CaInAl (space group #187) was studied in r2SCAN meta-GGA, where its (ρλ)_max (worst transport axis) equals 17.0 ×10⁻¹⁶ Ω m².
Within r2SCAN meta-GGA, La₅Ru₂In (space group #140) is found to have a (ρλ)_max (worst transport axis) of 36.4 ×10⁻¹⁶ Ω m².
Within r2SCAN meta-GGA, RuPtGa2 (space group P4/mmm) is found to have a (ρλ)_max (worst transport axis) of 20.1 ×10⁻¹⁶ Ω m².
Mg₄ZrNb₃N₈ (space group #166) was studied in r2SCAN meta-GGA, where its (ρλ)_max (worst transport axis) equals 39.3 ×10⁻¹⁶ Ω m².
Within r2SCAN meta-GGA, Y₂Pd₄InGe₃ (space group #115) is found to have a (ρλ)_max (worst transport axis) of 15.6 ×10⁻¹⁶ Ω m².
TaCrAl (space group #74) was studied in r2SCAN meta-GGA, where its (ρλ)_max (worst transport axis) equals 32.5 ×10⁻¹⁶ Ω m².
Within r2SCAN meta-GGA, La₂PdCuGe₂ (space group #187) is found to have a (ρλ)_max (worst transport axis) of 271 ×10⁻¹⁶ Ω m².
Within r2SCAN meta-GGA, Mg₃AgGa (space group #12) is found to have a (ρλ)_max (worst transport axis) of 15.5 ×10⁻¹⁶ Ω m².
Within r2SCAN meta-GGA, FeNiAl₂ (space group #123) is found to have a (ρλ)_max (worst transport axis) of 25.7 ×10⁻¹⁶ Ω m².
NbPd6Au (space group P4/mmm) was studied in r2SCAN meta-GGA, where its (ρλ)_max (worst transport axis) equals 22.9 ×10⁻¹⁶ Ω m².
Within r2SCAN meta-GGA, Pt₃In₂Sn₂ (space group #12) is found to have a (ρλ)_max (worst transport axis) of 23.2 ×10⁻¹⁶ Ω m².
Within r2SCAN meta-GGA, Ti6CoSe2 (space group P-62m) is found to have a (ρλ)_max (worst transport axis) of 58.9 ×10⁻¹⁶ Ω m².
Within r2SCAN meta-GGA, TaNb2W (space group P2/m) is found to have a (ρλ)_max (worst transport axis) of 6.82 ×10⁻¹⁶ Ω m².
Within r2SCAN meta-GGA, V3PtN (space group C2/m) is found to have a (ρλ)_max (worst transport axis) of 23.7 ×10⁻¹⁶ Ω m².
Within r2SCAN meta-GGA, La3Rh2Si4 (space group C2/m) is found to have a (ρλ)_max (worst transport axis) of 33.4 ×10⁻¹⁶ Ω m².
NdNi2B2C (space group I4/mmm) was studied in r2SCAN meta-GGA, where its (ρλ)_max (worst transport axis) equals 19.9 ×10⁻¹⁶ Ω m².